DFT results

Y2DyCs3Se6 [#12] / r2SCAN+rVV10 shifted to the HSE06 gap / refractive index at long wavelengths: 2.27 / electronic permittivity: 5.16 / refractive index at 589 nm: 2.41 / birefringence at long wavelengths: 0.063 / birefringence at 589 nm: 0.089 / Abbe number: 11
V2O5 [#14] / r2SCAN+rVV10 shifted to the HSE06 gap / refractive index at long wavelengths: 2.35 / electronic permittivity: 5.52 / refractive index at 589 nm: 2.49 / birefringence at long wavelengths: 0.173 / birefringence at 589 nm: 0.172 / Abbe number: 12 [measured: V2O5 (Pmmn): refractive index 2.42, electronic permittivity 4]
Sr2NI [P63/mmc] / r2SCAN+rVV10 shifted to the HSE06 gap / refractive index at long wavelengths: 2.21 / electronic permittivity: 4.89 / refractive index at 589 nm: 2.34 / birefringence at long wavelengths: 0.058 / birefringence at 589 nm: 0.071 / Abbe number: 11
W3CeCs2O12 [#166] / r2SCAN shifted to the HSE06 gap / refractive index at long wavelengths: 2.15 / electronic permittivity: 4.64 / refractive index at 589 nm: 2.25 / birefringence at long wavelengths: 0.095 / birefringence at 589 nm: 0.111 / Abbe number: 16